DFT results

Lu3GaSe2 in Immm / DFT-r2SCAN / unit cell volume: 274.6 Å³ / number of formula units Z: 2 / volume per atom: 22.88 Å³
Zr2TaC2N in I4/mmm / BEEF-vdW / unit cell volume (12 atoms): 146.5 Å³ / volume per atom: 12.21 Å³
monoclinic Cu2GeO2 in C2/c / DFT-r2SCAN / unit cell volume (Z = 4): 254.9 Å³ / volume per atom: 12.74 Å³
monoclinic AuSbS2 in P21 / r2SCAN+rVV10 / unit cell volume: 206.2 Å³ / number of formula units Z: 2
monoclinic SnGe2Si7C2 in Cm / GFN1-xTB (tight binding) / unit cell volume (24 atoms): 445.5 Å³ / volume per atom: 18.56 Å³
orthorhombic BaPb2 in Pnma / DFT-HSE06 / unit cell volume: 929.1 Å³ / number of formula units Z: 8 / volume per atom: 38.71 Å³
olivine-type CaYGaO4 in Pnma / DFT-r2SCAN / unit cell volume: 394.0 Å³ / number of formula units Z: 4 / volume per atom: 14.07 Å³
monoclinic Sr3IrC3P2N in Pm / CAM-B3LYP / unit cell volume (Z = 2): 446.2 Å³
orthorhombic Os2B3C in Pmn21 / MACE-MPA-0 (machine-learned potential) / unit cell volume (Z = 2): 107.1 Å³
trigonal Re4S2SeTe5 in P3m1 / DFT (LDA) / unit cell volume: 252.3 Å³ / number of formula units Z: 1 / volume per atom: 21.03 Å³
CdHgSe2 in P4/mmm / DFT-HSE06 / unit cell volume: 93.01 Å³ / number of formula units Z: 1
trigonal BaY2WTe6 in P-3m1 / DFT-r2SCAN / unit cell volume (10 atoms): 328.1 Å³ / volume per atom: 32.81 Å³
tetragonal Ga4AlN5 in I-4 / DFT-PBEsol / unit cell volume: 223.6 Å³ / number of formula units Z: 2 / volume per atom: 11.18 Å³
rhombohedral Mg4Rh3Ni in R-3m / optB88-vdW / unit cell volume (hexagonal axes): 353.3 Å³ / number of atoms in the cell: 24 / volume per atom: 14.72 Å³
tetragonal Si7C in P-4m2 / DFT-r2SCAN / unit cell volume (Z = 1): 138.8 Å³
hexagonal Nb4H3Se2S6 in P-6m2 / r2SCAN+rVV10 / unit cell volume (Z = 1): 249.1 Å³
monoclinic Sc3AlN4 in C2/m / CHGNet 0.3.0 (machine-learned potential) / unit cell volume (16 atoms): 171.6 Å³
MgNi3Ga2 in P63/mmc / DFT-r2SCAN / unit cell volume: 154.8 Å³ / number of atoms in the cell: 12
VO2Cl in P4/n / r2SCAN+rVV10 / unit cell volume (Z = 8): 557.4 Å³
chalcopyrite ZnSnAs2 / DFT-r2SCAN / unit cell volume (Z = 4): 402.7 Å³ / volume per atom: 25.17 Å³
monoclinic TaNbC2 in C2/m / PET-OMAD-S (machine-learned potential) / unit cell volume: 206.9 Å³ / number of atoms in the cell: 16
tetragonal TiSiO4 in I-4 / DFT-HSE06 / unit cell volume (12 atoms): 243.7 Å³ / volume per atom: 20.31 Å³
orthorhombic Sc3SiSe2 in Immm / DFT-r2SCAN / unit cell volume (Z = 2): 246.0 Å³ / volume per atom: 20.50 Å³
Hf3Ta2Ir3 in P4mm / DFT-r2SCAN / unit cell volume (Z = 1): 140.4 Å³
pyrochlore Y2Ru2O7 / DFT-r2SCAN / unit cell volume (Z = 8): 1045 Å³
rhombohedral perovskite CsGeCl3 / vdW-DF3-opt2 / unit cell volume (hexagonal axes, 15 atoms): 457.8 Å³
monoclinic In2Ga4AsP5 in Cm / DFT-PBEsol / unit cell volume (Z = 2): 532.2 Å³
orthorhombic Bi2Se2Te in Immm / GAM / unit cell volume: 382.3 Å³ / number of atoms in the cell: 10
WZ GaAs / HISS / unit cell volume (Z = 2): 89.75 Å³
rutile TiO2 / GFN1-xTB (tight binding) / unit cell volume: 55.60 Å³ / number of atoms in the cell: 6
monoclinic Tl3TmY2Te6 in C2/m / r2SCAN+rVV10 / unit cell volume (24 atoms): 811.7 Å³ / volume per atom: 33.82 Å³
monoclinic NaGe2N3 in Cc / DFT-r2SCAN / unit cell volume: 290.2 Å³ / number of formula units Z: 4